{"formula": "cubic Ni7O8", "sg": "Fm-3m, cubic", "xc": "r2SCAN meta-GGA", "shear modulus G [GPa]": 95, "Young's modulus [GPa]": 244}
{"formula": "antiperovskite Fe3NiN", "xc": "r2SCAN meta-GGA", "shear modulus G [GPa]": 55, "Young's modulus [GPa]": 152}
{"formula": "tetragonal ordered MgSe0.5S0.5", "sg": "P-4m2, tetragonal", "xc": "r2SCAN meta-GGA", "shear modulus G [GPa]": 19.4, "Young's modulus [GPa]": 51.9, "transverse contraction ratio": 0.34, "D_calc [g/cm³]": 2.71, "bulk modulus of elasticity [GPa]": 54.4, "universal anisotropy index A^U": 1.3}
{"formula": "rhombohedral Ba2Ni9B6", "sg": "R-3c, rhombohedral", "xc": "r2SCAN meta-GGA", "shear modulus G [GPa]": 51.2, "Young's modulus [GPa]": 138, "transverse contraction ratio": 0.35, "D_calc [g/cm³]": 6.98, "bulk modulus of elasticity [GPa]": 151, "universal anisotropy index A^U": 2.6}
{"formula": "hexagonal Y3MnAlS7", "sg": "P6_3, hexagonal", "xc": "r2SCAN meta-GGA", "shear modulus G [GPa]": 38.0, "Young's modulus [GPa]": 94.9, "transverse contraction ratio": 0.25, "D_calc [g/cm³]": 3.81, "bulk modulus of elasticity [GPa]": 62.9, "universal anisotropy index A^U": 0.08}
{"formula": "Ca3TeO6", "sg": "R3", "xc": "r2SCAN meta-GGA", "shear modulus G [GPa]": 59.7, "Young's modulus [GPa]": 152, "transverse contraction ratio": 0.28, "D_calc [g/cm³]": 4.27, "bulk modulus of elasticity [GPa]": 107, "universal anisotropy index A^U": 0.47}
{"formula": "tetragonal SrMgAu5", "sg": "I-4m2, tetragonal", "xc": "r2SCAN meta-GGA", "shear modulus G [GPa]": 24.1, "Young's modulus [GPa]": 66.5, "transverse contraction ratio": 0.38, "D_calc [g/cm³]": 12.9, "bulk modulus of elasticity [GPa]": 94.3, "universal anisotropy index A^U": 0.74}
{"formula": "HfNbInC", "sg": "P-3m1", "xc": "r2SCAN meta-GGA", "shear modulus G [GPa]": 106, "Young's modulus [GPa]": 258, "transverse contraction ratio": 0.22, "D_calc [g/cm³]": 9.92, "bulk modulus of elasticity [GPa]": 154, "universal anisotropy index A^U": 0.02}
{"formula": "saltonseaite (K3NaMnCl6)", "xc": "r2SCAN+U+rVV10", "shear modulus G [GPa]": 13.9, "Young's modulus [GPa]": 34.7, "transverse contraction ratio": 0.25, "D_calc [g/cm³]": 2.39, "bulk modulus of elasticity [GPa]": 23.4, "universal anisotropy index A^U": 0.04}
{"formula": "rhombohedral La3Co7C2", "sg": "R-3m, rhombohedral", "xc": "r2SCAN meta-GGA", "shear modulus G [GPa]": 58.0, "Young's modulus [GPa]": 150, "transverse contraction ratio": 0.29, "D_calc [g/cm³]": 8.72, "bulk modulus of elasticity [GPa]": 122, "universal anisotropy index A^U": 0.57}
{"formula": "orthorhombic Ba2AuGeSi2", "sg": "Fmmm, orthorhombic", "xc": "r2SCAN meta-GGA", "shear modulus G [GPa]": 41.9, "Young's modulus [GPa]": 102, "transverse contraction ratio": 0.21, "D_calc [g/cm³]": 6.21, "bulk modulus of elasticity [GPa]": 57.9, "universal anisotropy index A^U": 0.26}
{"formula": "monoclinic Ba2Mn(OH)6", "sg": "P2_1/c, monoclinic", "xc": "r2SCAN+U", "shear modulus G [GPa]": 20.4, "Young's modulus [GPa]": 53.0, "transverse contraction ratio": 0.30, "D_calc [g/cm³]": 4.35, "bulk modulus of elasticity [GPa]": 44.0, "universal anisotropy index A^U": 1.0}